Computed values

DFT-r2SCAN predicts that A15 Mo3Al (Pm-3n) has a square root of the per-axis mean-square displacement (MSD) of Mo at 298 K of 0.052 Å and a square root of the per-axis mean-square displacement (MSD) of Al at 298 K of 0.064 Å. DFT-PBEsol predicts that Co3B2 (Pnnm) has a density of 8.08 g/cc and a total density of states (TDOS) at EF of 0.90 per eV per atom. r2SCAN+U predicts that CsTl2CeCl6 (P21/c) has an average volume per atom of 36.1 Å³ per atom. rMS-RPBEl gives a neutral Rh monovacancy (V_Rh) in YRhBC (P4/nmm) (32-atom supercell) a N(E) within ~0.4 eV of EF of 0.358 states/eV per atom. DFT-r2SCAN gives NbRh (Amm2) a per-atom electron population of the occupied Nb(4d) states of 4.1, a centroid of the occupied Nb 4d PDOS (EF = 0) of -2.62 eV, a per-atom electron population of the occupied Rh(4d) states of 8.2 and a centroid of the occupied Rh 4d PDOS (EF = 0) of -3.19 eV. DFT-r2SCAN gives Sc4InSiC2 (P-6m2) an unscreened Drude plasma frequency ħω_p of 4.40 eV, a lowest of the three principal unscreened plasma energies of 0.28 eV, a lowest plasmon frequency of 12.87 eV, a Q_LSP (−ε′/ε″) at 633 nm of 0.23 and a solar absorptivity of the opaque material of 46 %. DFT-r2SCAN predicts that HfSi2 (P6222) has a per-atom electron population of the occupied Hf(5d) states of 3.4, a centroid of the occupied Hf 5d PDOS (EF = 0) of -2.47 eV, a per-atom electron population of the occupied Si(3p) states of 2.7 and a centroid of the occupied Si 3p PDOS (EF = 0) of -3.36 eV. r2SCAN with HSE06 band edges predicts that the S self-interstitial (S_i) in olivine-type Ca2SiS4 has an E_ZPL (hole capture, initial charge -2) of 2.30 eV, a relaxation energy for hole capture in charge state -2 of 0.72 eV, an avg. phonon energy (h⁺ capture at q = -2) of 26 meV, a lower limit of the Huang-Rhys parameter for hole capture at q = -2 of 27.3, a classical nonradiative hole-trapping barrier (defect charge -2 before capture) of 0.86 eV and a photoluminescence peak energy for radiative recombination of a valence-band hole with the defect in charge state -2 of 1.57 eV.